First-principles data

Compound  Symmetry  Case  Theory  Result  measured
α-AlF3  R-3c  at 300 K  r²SCAN  lattice thermal conductivity 21 W/(m K); isotopically pure lattice thermal conductivity 21 W/(m K); lattice thermal conductivity in 100 nm grains 16 W/(m K); lattice thermal diffusivity 7.2 mm²/s; isochoric heat capacity 2.86 MJ/(m³ K); heat capacity weighted anharmonic linewidth percent of frequency 1.0  AlF3 (phase not stated): thermal conductivity 0.31 W/(m K) (cross-plane, 0.194-0.544 um film on sapphire)
Cs2PdI2Br4  #139  300 K  r²SCAN+rVV10  lattice thermal conductivity (a) 0.43 W/(m K); lattice thermal conductivity (b) 0.43 W/(m K); lattice thermal conductivity (c) 0.50 W/(m K)  -
monoclinic Mn<sub>2</sub>Ge<sub>3</sub>O<sub>8</sub>  C2/m  absolute temperature 600 K  r²SCAN+U  lattice thermal conductivity (a) 4.6 W/(m K); lattice thermal conductivity (b) 5.4 W/(m K); lattice thermal conductivity (c) 6.5 W/(m K)  -
triclinic MgMo<sub>2</sub>O<sub>2</sub>(PO<sub>4</sub>)<sub>2</sub>  P-1  absolute temperature 300 K  r²SCAN+U  lattice thermal conductivity 6.3 W/(m K); isotopically pure lattice thermal conductivity 6.3 W/(m K); lattice thermal conductivity in 100 nm grains 4.7 W/(m K); lattice thermal diffusivity 2.7 mm²/s; isochoric heat capacity 2.31 MJ/(m³ K); heat capacity weighted anharmonic linewidth percent of frequency 1.8  -